Simulation summary

HSE predicts that Li2BaCoO4 [I-42m] has a max abs(m) in Co atomic spheres of 3.10 μB and a max abs(m) in O atomic spheres of 0.36 μB. HISS predicts that monoclinic magnesium bismuth oxide (MgBi2O4) [C2/m] has a calculated energy band gap of 3.29 eV. r²SCAN gives tetragonal Ca-Y-Ru compound CaY5Ru4 [P4/mmm] a mean Ca Bader volume of 21.9 Å3, a mean Y Bader volume of 18.1 Å3 and a mean Ru Bader volume of 27.4 Å3. r²SCAN gives Ag6SO6 [R-3] a volume of 13.2 Å³ per atom. r2SCAN+U predicts that monoclinic cesium sodium vanadium fluoride (Cs2NaVF6) [C2/m] has a highest phonon frequency ω_max of 560 1/cm, a highest long-wavelength LO phonon frequency ωLO of 558 1/cm, a DOS-weighted average phonon frequency ωav of 216 1/cm, a Debye temperature from the mean phonon frequency of 415 K, a largest frequency gap in the phonon band structure of 93 1/cm and a zero-point energy of 40.2 meV per atom. r²SCAN predicts that rhombohedral calcium magnesium palladium germanide (CaMg2Pd2Ge2) [R-3m] has a resistivity–mean free path product along the worst axis of 63.1 ×10⁻¹⁶ Ω m². r2SCAN+rVV10 predicts that glassy SiBOx (Si:B = 58:42) (remark: a learned potential made the glass; the cells have voids; this method failed its lab check; its conductivities tend to be low) has an Allen–Feldman thermal conductivity κAF at T = 600 K of 0.942 W/(m·K). r²SCAN gives orthorhombic Au2SnSSe2 [Cmc21] a softest optical mode frequency at q = 0 (negative if unstable) of 27.15 1/cm.